Simulation summary

When Ni (I4/mmm) is calculated with EAM (force field), the unit cell volume (2 atoms) is 21.81 Å³.